First-principles data

We ran PET-OMAD-S (machine-learned potential) on orthorhombic Zn₅Se₄Te [Imm2] and found that its volume of the unit cell is 468.5 Å³, its number of atoms in the cell is 20 and its volume per atom is 23.43 Å³. When trigonal ScIn₂N₃ [P3̄m1] is calculated with PET-OMat-S+D3(BJ) (machine-learned potential), the cell volume (Z = 1) is 73.29 Å³. We ran SOGGA on trigonal SrGaSiH [P3m1] and found that its volume of the conventional unit cell is 71.16 Å³ and its number of formula units Z is 1. We ran PET-OMat-S (machine-learned potential) on orthorhombic AgCu₂GaTe₄ [Fmm2] and found that its volume of the unit cell is 902.8 Å³, its number of atoms in the cell is 32 and its volume per atom is 28.21 Å³. When Mg6Hf9N16 [C2/m] is calculated with DFT-HSE06, the volume of the conventional unit cell is 721.1 Å³ and the number of formula units Z is 2. When KTaS3 [Pm-3m] is calculated with DFT-PBE, the unit cell volume (Z = 1) is 114.9 Å³. We ran DFT-r2SCAN on CrB-type scandium monosilicide and found that its unit cell volume (8 atoms) is 144.7 Å³. We ran DFT-HSE06 on triclinic Na₂ZrSi₂O₇ [P1̄] and found that its volume of the unit cell (Z = 1) is 152.6 Å³.